SmMn₂Si₂ (No. 139) was studied in r²SCAN, where its bare Drude plasma energy equals 2.43 eV, its lowest principal unscreened plasma frequency equals 2.16 eV, its lowest plasmon energy equals 15.78 eV, its fraction of incident sunlight absorbed by an opaque specimen equals 52 %, its T_vis of a 10 nm film equals 21 % and its energy width ΔE of the hyperbolic window equals 0.00 eV.
Sc6As2PS3 (C2/m) was studied in r²SCAN, where its bare Drude plasma energy equals 4.47 eV, its lowest principal unscreened plasma frequency equals 4.10 eV, its lowest plasmon energy equals 18.57 eV, its fraction of incident sunlight absorbed by an opaque specimen equals 55 %, its T_vis of a 10 nm film equals 55 % and its energy width ΔE of the hyperbolic window equals 0.00 eV.
BaCuAgAs2 (I-4m2) was studied in r²SCAN, where its bare Drude plasma energy equals 2.63 eV, its lowest principal unscreened plasma frequency equals 2.55 eV, its lowest plasmon energy equals 12.73 eV, its fraction of incident sunlight absorbed by an opaque specimen equals 56 % and its energy width ΔE of the hyperbolic window equals 0.00 eV.
Within r²SCAN, DyWC2 (Pnma) is found to have a bare Drude plasma energy of 3.26 eV, a lowest principal unscreened plasma frequency of 2.49 eV, a lowest plasmon energy of 17.16 eV, a fraction of incident sunlight absorbed by an opaque specimen of 50 %, a T_vis of a 10 nm film of 27 % and an energy width ΔE of the hyperbolic window of 0.00 eV.
Within r²SCAN, Sc₄MnRh₅ (No. 123) is found to have a bare Drude plasma energy of 4.03 eV, a lowest plasmon energy of 10.60 eV, a −Re(ε)/Im(ε) at a wavelength of 633 nm of 0.48, a fraction of incident sunlight absorbed by an opaque specimen of 41 %, a T_vis of a 10 nm film of 41 % and an energy width ΔE of the hyperbolic window of 0.00 eV.
BaAgAl₂ (No. 63) was studied in r²SCAN, where its bare Drude plasma energy equals 4.07 eV, its lowest principal unscreened plasma frequency equals 3.28 eV, its lowest plasmon energy equals 9.95 eV, its fraction of incident sunlight absorbed by an opaque specimen equals 46 %, its T_vis of a 10 nm film equals 30 % and its energy width ΔE of the hyperbolic window equals 0.00 eV.
Within r²SCAN, LuRh₂ Laves phase is found to have a bare Drude plasma energy of 3.84 eV, a lowest plasmon energy of 10.11 eV, a −Re(ε)/Im(ε) at a wavelength of 633 nm of 0.52, a fraction of incident sunlight absorbed by an opaque specimen of 33 %, a T_vis of a 10 nm film of 19 % and a mean interband ε″ (800–2500 nm) of 61.
Within r²SCAN, Y₂InPb₃ (No. 65) is found to have a bare Drude plasma energy of 4.78 eV, a lowest principal unscreened plasma frequency of 4.60 eV, a lowest plasmon energy of 13.06 eV, a −Re(ε)/Im(ε) at a wavelength of 633 nm of 0.36, a fraction of incident sunlight absorbed by an opaque specimen of 33 % and a T_vis of a 10 nm film of 22 %.
Ni4InSb (Cmcm) was studied in r²SCAN, where its bare Drude plasma energy equals 3.25 eV, its lowest principal unscreened plasma frequency equals 2.67 eV, its lowest plasmon energy equals 15.70 eV, its −Re(ε)/Im(ε) at a wavelength of 633 nm equals 0.42, its fraction of incident sunlight absorbed by an opaque specimen equals 38 % and its T_vis of a 10 nm film equals 28 %.
YbNb(BO3)2 (R-3) was studied in r²SCAN, where its bare Drude plasma energy equals 0.67 eV, its lowest plasmon energy equals 0.73 eV, its width Δ(ħω) of the transparency band above the plasmon equals 3.93 eV, its fraction of incident sunlight absorbed by an opaque specimen equals 90 %, its T_vis of a 10 nm film equals 95 % and its mean interband ε″ (800–2500 nm) equals 1.0.
LuCo₂Ge₂ (No. 139) was studied in r²SCAN, where its bare Drude plasma energy equals 3.19 eV, its lowest plasmon energy equals 17.55 eV, its −Re(ε)/Im(ε) at a wavelength of 633 nm equals 0.03, its fraction of incident sunlight absorbed by an opaque specimen equals 46 %, its T_vis of a 10 nm film equals 36 % and its energy width ΔE of the hyperbolic window equals 0.00 eV.
SrAu₉Al₃ (No. 12) was studied in r²SCAN, where its bare Drude plasma energy equals 4.98 eV, its lowest principal unscreened plasma frequency equals 4.73 eV, its −Re(ε)/Im(ε) at a wavelength of 633 nm equals 0.99, its fraction of incident sunlight absorbed by an opaque specimen equals 27 %, its T_vis of a 10 nm film equals 28 % and its energy width ΔE of the hyperbolic window equals 0.00 eV.
Within r²SCAN, Y2TiIr3Si4 (P-4m2) is found to have a bare Drude plasma energy of 3.98 eV, a lowest principal unscreened plasma frequency of 2.52 eV, a lowest plasmon energy of 18.76 eV, a −Re(ε)/Im(ε) at a wavelength of 633 nm of 0.27, a fraction of incident sunlight absorbed by an opaque specimen of 44 % and a T_vis of a 10 nm film of 35 %.
CdBi₂ (No. 58) was studied in r2SCAN+rVV10, where its bare Drude plasma energy equals 6.05 eV, its lowest principal unscreened plasma frequency equals 4.82 eV, its lowest plasmon energy equals 11.57 eV, its −Re(ε)/Im(ε) at a wavelength of 633 nm equals 0.53, its fraction of incident sunlight absorbed by an opaque specimen equals 32 % and its T_vis of a 10 nm film equals 23 %.
Nb₂PdSe₄S₂ (No. 12) was studied in r2SCAN+rVV10, where its bare Drude plasma energy equals 1.91 eV, its lowest principal unscreened plasma frequency equals 0.35 eV, its lowest plasmon energy equals 20.28 eV, its fraction of incident sunlight absorbed by an opaque specimen equals 63 %, its T_vis of a 10 nm film equals 36 % and its energy width ΔE of the hyperbolic window equals 0.32 eV.
Within r²SCAN, TiPd₂Pt₉ (No. 123) is found to have a bare Drude plasma energy of 4.66 eV, a lowest principal unscreened plasma frequency of 3.50 eV, a −Re(ε)/Im(ε) at a wavelength of 633 nm of 0.66, a fraction of incident sunlight absorbed by an opaque specimen of 26 %, a T_vis of a 10 nm film of 16 % and an energy width ΔE of the hyperbolic window of 0.00 eV.